Computed values

With DFT (r2SCAN), we obtain for skutterudite LaRu4As12 a colour CIELAB (L*) of 75, a colour CIELAB (a*) of -1, a colour CIELAB (b*) of -2 and a colour CIELAB (C*) of 2.
Calculations on Li4SrIn8 intermetallic (I4/mmm) with DFT (r2SCAN) yield a colour CIELAB (L*) of 87, a colour CIELAB (a*) of 1, a colour CIELAB (b*) of -1 and a colour CIELAB (C*) of 2.
With DFT (r2SCAN), we obtain for NbSi (niobium silicide) (Cmcm) a colour CIELAB (L*) of 77, a colour CIELAB (a*) of -1, a colour CIELAB (b*) of 5 and a colour CIELAB (C*) of 5.
Calculations on Mg2RhPt intermetallic (P4/mmm) with DFT (r2SCAN) yield a colour CIELAB (L*) of 83, a colour CIELAB (a*) of 1, a colour CIELAB (b*) of 6 and a colour CIELAB (C*) of 6.